Simulation summary

Sc2MgIn (Cmcm) / DFT-r2SCAN / energy above the convex hull 0.0 meV atom⁻¹ / cohesive energy 3.40 eV atom⁻¹ / DOS at the Fermi level 0.59 per eV per atom / Sommerfeld constant without mass enhancement 5.52 mJ/(mol K²) / mass density 4.24 g/cm³
Cu1 Pt1 Rh6 (C2/m) / DFT-r2SCAN / energy above the convex hull 54 meV atom⁻¹ / cohesive energy 5.27 eV atom⁻¹ / DOS at the Fermi level 1.17 per eV per atom / Sommerfeld constant without mass enhancement 22.16 mJ/(mol K²) / mass density 13.28 g/cm³ / E_form (SOC) 0.004 eV atom⁻¹
Ge2 Hf2 Ir1 (P4/mbm) / DFT-r2SCAN / energy above the convex hull 37 meV atom⁻¹ / cohesive energy 6.30 eV atom⁻¹ / DOS at the Fermi level 0.50 per eV per atom / Sommerfeld constant without mass enhancement 5.90 mJ/(mol K²) / mass density 13.5 g/cm³ / E_form (SOC) -0.770 eV atom⁻¹
CoNi3Al4 (P4/mmm) / DFT-r2SCAN / energy above the convex hull 6 meV atom⁻¹ / cohesive energy 4.77 eV atom⁻¹ / DOS at the Fermi level 0.39 per eV per atom / Sommerfeld constant without mass enhancement 7.28 mJ/(mol K²) / mass density 6.10 g/cm³
Ir6 Rh5 Zn1 (Immm) / DFT-r2SCAN / energy above the convex hull 67 meV atom⁻¹ / cohesive energy 5.98 eV atom⁻¹ / DOS at the Fermi level 1.06 per eV per atom / Sommerfeld constant without mass enhancement 30.0 mJ/(mol K²) / mass density 17.2 g/cm³ / E_form (SOC) -0.040 eV atom⁻¹
Ga6 La1 Pd1 (P4/mmm) / DFT-r2SCAN / energy above the convex hull 0.0 meV atom⁻¹ / cohesive energy 3.71 eV atom⁻¹ / DOS at the Fermi level 0.30 per eV per atom / Sommerfeld constant without mass enhancement 5.68 mJ/(mol K²) / mass density 7.25 g/cm³
Al2 Au3 Mn1 (Cmmm) / DFT-r2SCAN / energy above the convex hull 68 meV atom⁻¹ / cohesive energy 3.77 eV atom⁻¹ / DOS at the Fermi level 0.29 per eV per atom / Sommerfeld constant without mass enhancement 4.08 mJ/(mol K²) / mass density 12 g/cm³ / E_form (SOC) -0.348 eV atom⁻¹
As1 La5 Sn2 (I4/mcm) / DFT-r2SCAN / energy above the convex hull 125 meV atom⁻¹ / cohesive energy 4.52 eV atom⁻¹ / DOS at the Fermi level 0.82 per eV per atom / Sommerfeld constant without mass enhancement 15.44 mJ/(mol K²) / mass density 6.65 g/cm³ / E_form (SOC) -0.891 eV atom⁻¹